At the r²SCAN level, V12Al3C8 in P63/mcm shows a 450 nm reflectance of 49 %, a 550 nm reflectance of 53 %, a 633 nm reflectance of 54 % and a 650 nm reflectance of 55 %. According to r²SCAN, CaLaSn in I4/mmm has a 450 nm reflectance of 48 %, a 550 nm reflectance of 47 %, a 633 nm reflectance of 48 % and a 650 nm reflectance of 48 %. According to r2SCAN+U, Ba3Mn2ScO9 in P-3m1 has a 450 nm reflectance of 18 %, a 550 nm reflectance of 22 %, a 633 nm reflectance of 24 % and a 650 nm reflectance of 24 %. According to r²SCAN, Sc2PtS in Cmcm has a 450 nm reflectance of 41 %, a 550 nm reflectance of 35 %, a 633 nm reflectance of 34 % and a 650 nm reflectance of 34 %. At the r²SCAN level, Ca2RhGe in Amm2 shows a 450 nm reflectance of 52 %, a 550 nm reflectance of 57 %, a 633 nm reflectance of 58 % and a 650 nm reflectance of 58 %. According to r²SCAN, La4Mg3Rh2 in P2/m has a 450 nm reflectance of 49 %, a 550 nm reflectance of 55 %, a 633 nm reflectance of 58 % and a 650 nm reflectance of 57 %. At the r²SCAN level, ZrNb3Ru4 in Pmmm shows a 450 nm reflectance of 59 %, a 550 nm reflectance of 55 %, a 633 nm reflectance of 51 % and a 650 nm reflectance of 51 %. At the r²SCAN level, Li5Ni3N3 in P-62m shows a 450 nm reflectance of 45 %, a 550 nm reflectance of 45 %, a 633 nm reflectance of 46 % and a 650 nm reflectance of 46 %. According to r²SCAN, Zr3Pt4Zn2 in C2/m has a 450 nm reflectance of 43 %, a 550 nm reflectance of 48 %, a 633 nm reflectance of 52 % and a 650 nm reflectance of 53 %. According to r²SCAN, SrNi2Ga3 in Cmcm has a 450 nm reflectance of 45 %, a 550 nm reflectance of 50 %, a 633 nm reflectance of 49 % and a 650 nm reflectance of 49 %. At the r²SCAN level, Mg2Cu2Si in C2/c shows a 450 nm reflectance of 65 %, a 550 nm reflectance of 62 %, a 633 nm reflectance of 62 % and a 650 nm reflectance of 62 %. According to r2SCAN+rVV10, BaNiSb2 in Fmm2 has a 450 nm reflectance of 40 %, a 550 nm reflectance of 44 %, a 633 nm reflectance of 52 % and a 650 nm reflectance of 52 %. According to r²SCAN, Ca3Mg9Pd2 in Immm has a 450 nm reflectance of 69 %, a 550 nm reflectance of 78 %, a 633 nm reflectance of 81 % and a 650 nm reflectance of 82 %. According to r²SCAN, Zr2MnOs3 in R-3m has a 450 nm reflectance of 58 %, a 550 nm reflectance of 61 %, a 633 nm reflectance of 61 % and a 650 nm reflectance of 61 %. According to r²SCAN, Ti6SiTe2 in P-62m has a 450 nm reflectance of 46 %, a 550 nm reflectance of 56 %, a 633 nm reflectance of 58 % and a 650 nm reflectance of 58 %. At the r²SCAN level, D0a NbPt3 shows a 450 nm reflectance of 59 %, a 550 nm reflectance of 57 %, a 633 nm reflectance of 55 % and a 650 nm reflectance of 55 %.